{"compound": "Co8Ni", "space_group": "I4/mmm", "method": "DFT (r2SCAN)", "net magnetic moment μ [Bohr magnetons per atom]": 1.73}